{"formula": "orthorhombic Pt3Ir2CuAl6", "sg": "Cmmm, no. 65", "case": "using the Pt3Ni2CuAl6 cell parameters", "xc": "r²SCAN", "electronic density of states near the Fermi level (within about 0.4 eV) [states/eV per atom]": 0.278}
{"formula": "tetragonal VCuSi2", "sg": "P4/nmm, no. 129", "xc": "PBEsol", "E_form [eV atom⁻¹]": -0.41}
{"formula": "Hf3Zr3IrSb2", "sg": "P-62m", "xc": "r²SCAN", "avg. Im ε_inter for λ from 800 to 2500 nm": 31}
{"formula": "BaLa2CoS5", "sg": "I4/mcm", "xc": "r²SCAN", "rms atomic displacement of barium per Cartesian direction at 298 K [Å]": 0.113, "rms atomic displacement of lanthanum per Cartesian direction at 298 K [Å]": 0.086, "rms atomic displacement of cobalt per Cartesian direction at 298 K [Å]": 0.091, "rms atomic displacement of sulfur per Cartesian direction at 298 K [Å]": 0.103}